DFT results

Calculations on NaLa2(CO3)3F [P-6m2] with r²SCAN yield a refractive indices for light polarised (across c) of 1.784 and a refractive indices for light polarised (along c) of 1.602.

Calculations on ZnBeS2 [Pmn21] with r²SCAN yield a refractive indices for light polarised (along a) of 2.269, a refractive indices for light polarised (along b) of 2.304 and a refractive indices for light polarised (along c) of 2.279.

Calculations on AgC12N2H8Cl [C2] with r²SCAN yield a refractive indices for light polarised (at θ = 27° from z and φ = 0° from x) of 1.592, a refractive indices for light polarised (along b) of 1.916 and a refractive indices for light polarised (at θ = 63° from z and φ = 180° from x) of 2.116.

Calculations on ZnAlPSe [R3m] with r²SCAN yield a refractive indices for light polarised (across c) of 2.603 and a refractive indices for light polarised (along c) of 2.641.

With r²SCAN, we obtain for Zr3Pd4Sb4 [I-42m] a refractive indices for light polarised (across c) of 4.143 and a refractive indices for light polarised (along c) of 4.118.

Calculations on FeTa2S6 [Cm] with r²SCAN yield a refractive indices for light polarised (along z) of 2.497, a refractive indices for light polarised (along b) of 3.806 and a refractive indices for light polarised (along a) of 3.810.

Calculations on zinc indium selenide [I-4] with r²SCAN and r²SCAN+rVV10 yield a refractive indices for light polarised (across c) of 2.624 and a refractive indices for light polarised (along c) of 2.615.

With r²SCAN, we obtain for ordered CuIn0.5Al0.5SeS [P1] a refractive indices for light polarised (at θ = 40° from z and φ = 176° from x) of 2.738, a refractive indices for light polarised (at θ = 90° from z and φ = −93° from x) of 2.766 and a refractive indices for light polarised (at θ = 50° from z and φ = −3° from x) of 2.796.

Calculations on Cs2Te3 [Cmc2_1] with r²SCAN and r²SCAN+rVV10 yield a refractive indices for light polarised (along a) of 3.222, a refractive indices for light polarised (along b) of 2.007 and a refractive indices for light polarised (along c) of 2.840.

With r²SCAN, we obtain for Zn3InGaO6 [R3m] a refractive indices for light polarised (across c) of 2.030 and a refractive indices for light polarised (along c) of 2.027.

Calculations on ZnIn2Te3Se [P1] with r²SCAN and r²SCAN+rVV10 yield a refractive indices for light polarised (at θ = 50° from z and φ = −134° from x) of 2.817, a refractive indices for light polarised (at θ = 43° from z and φ = 19° from x) of 2.914 and a refractive indices for light polarised (at θ = 76° from z and φ = 124° from x) of 2.936.

With r²SCAN, we obtain for ordered Mg0.75Hg0.25Se [Pmn2_1] a refractive indices for light polarised (along a) of 2.281, a refractive indices for light polarised (along b) of 2.254 and a refractive indices for light polarised (along c) of 2.285.

Calculations on La3WO6(BO3) [P6_3] with r²SCAN yield a refractive indices for light polarised (across c) of 2.043 and a refractive indices for light polarised (along c) of 2.066.

Calculations on Sr3P4 [Fdd2] with r²SCAN yield a refractive indices for light polarised (along a) of 3.099, a refractive indices for light polarised (along b) of 2.844 and a refractive indices for light polarised (along c) of 2.705.

With r²SCAN, we obtain for MgZnSe2 [Pmc21] a refractive indices for light polarised (along a) of 2.281, a refractive indices for light polarised (along b) of 2.251 and a refractive indices for light polarised (along c) of 2.283.

With r²SCAN, we obtain for ordered AgAlTe0.5S1.5 [C2] a refractive indices for light polarised (at θ = 82° from z and φ = 0° from x) of 2.381, a refractive indices for light polarised (along b) of 2.424 and a refractive indices for light polarised (at θ = 8° from z and φ = 180° from x) of 2.472.